First-principles data

r2SCAN+D3(BJ)-ATM run on KNaCdSnS4 (space group I-4) (remark: doubtful: the cell and its end members may not have kept one structure) finished: E_mix (ref. K2CdSnS4 and Na2CdSnS4, both I-4) = -19.98 meV/atom